Simulation summary

Calculations on Zr6CuN4 in Cmcm with r2SCAN yield a unit-cell volume of 620.4 Å³ and a number of formula units Z of 4.

Calculations on Al3Rh2IrRu3Ti3 in Imm2 with BEEF-vdW yield a unit-cell volume of 340.4 Å³ and a number of atoms in the cell of 24.

Calculations on Ir2TiHfSi4 in Pm with rVV10 yield a unit-cell volume of 121.4 Å³ and a number of formula units Z of 1.

Calculations on AlSc2Ag3O6 in C2/m with MACE-MPA-0+D3(BJ) (machine-learned potential) yield a unit-cell volume of 309.5 Å³ and a number of formula units Z of 2.